orthorhombic Ga2BaTe4 [Cccm] / DFT-PBEsol / conventional cell volume 949.6 Å³ / number of atoms in the cell 28
cubic SnAlNb6 [Pm-3] / DFT (r2SCAN) / conventional cell volume (Z = 1) 144.2 Å³ / volume per atom 18.03 Å³
orthorhombic V2LiOF7 [Imm2] / r²SCAN+U / conventional cell volume 258.3 Å³ / number of formula units Z 2 / volume per atom 11.74 Å³
rhombohedral CdS (cadmium(II) sulfide) [R3m] / r²SCAN+D3(BJ)-ATM / conventional cell volume (hexagonal axes, 18 atoms) 451.8 Å³ / volume per atom 25.10 Å³
trigonal Pt2Ir3Ru2B5 [P3m1] / r²SCAN+rVV10 / conventional cell volume 134.9 Å³ / number of atoms in the cell 12
tetragonal AgLuBa2O4 [P4/mmm] / MACE-MPA-0+D3(BJ) (machine-learned potential) / conventional cell volume (Z = 1) 154.5 Å³
tetragonal AlY4Mg3 [P4/mmm] / optB86b-vdW / conventional cell volume 206.3 Å³ / number of formula units Z 1 / volume per atom 25.79 Å³
orthorhombic GeSe (germanium monoselenide) [Cmcm] / r²SCAN+D4 / conventional cell volume 212.3 Å³ / number of formula units Z 4
orthorhombic TeO2 (tellurium dioxide) [Pmc21] / MACE-MPA-0+D3(BJ) (machine-learned potential) (remark: doubtful: it relaxed to a cell whose proportions differ from the given one's by over 8%) / conventional cell volume (12 atoms) 184.2 Å³ / volume per atom 15.35 Å³
TiOF2 [P-6m2] / r²SCAN+U / conventional cell volume 182.5 Å³ / number of atoms in the cell 12
monoclinic ZnAgIn2 [Pm] / BEEF-vdW / conventional cell volume (4 atoms) 91.95 Å³
cubic AlY3O [Pm-3m] / hybrid DFT (HSE06) / conventional cell volume (5 atoms) 104.6 Å³ / volume per atom 20.92 Å³
tetragonal Tl2MgSiTe4 [I-42m] / AM05 / conventional cell volume (16 atoms) 503.1 Å³ / volume per atom 31.44 Å³
tetragonal Ni2PdSc3 [P4/mmm] / hybrid DFT (HSE06) / conventional cell volume (6 atoms) 98.69 Å³
monoclinic NiCu2SiSe2Te2 [C2] / DFT (r2SCAN) / conventional cell volume 359.4 Å³ / number of atoms in the cell 16
orthorhombic AlYCaBaPo5 [Cmc21] / r²SCAN+rVV10 / conventional cell volume (36 atoms) 1284 Å³
monoclinic Zn2OS [P21] / r²SCAN+rVV10 / conventional cell volume (80 atoms) 1230 Å³
tetragonal SnAu2Sc2 [P4/mbm] / DFT (r2SCAN) / conventional cell volume 203.5 Å³ / number of atoms in the cell 10
MnS2 [Pnma] / PET-OMat-S (machine-learned potential) (remark: doubtful: it relaxed to a cell whose proportions differ from the given one's by over 8%) / conventional cell volume 209.1 Å³ / number of formula units Z 4
La2ZnNiO6 [R-3] / DFT (r2SCAN) / conventional cell volume (hexagonal axes, Z = 3) 345.0 Å³ / volume per atom 11.50 Å³
trigonal SnTaMoSe6 [P3m1] / DFT (LDA) / conventional cell volume (Z = 1) 190.8 Å³
cubic LiPd2Hf [Fm-3m] / DFT (LDA) / conventional cell volume 242.6 Å³ / number of formula units Z 4 / volume per atom 15.16 Å³
orthorhombic TiZrGe4 [F222] / DFT-PBEsol / conventional cell volume (24 atoms) 398.5 Å³
trigonal In6TeSe2S3 [P3m1] / HSE06+D3 / conventional cell volume (Z = 1) 354.2 Å³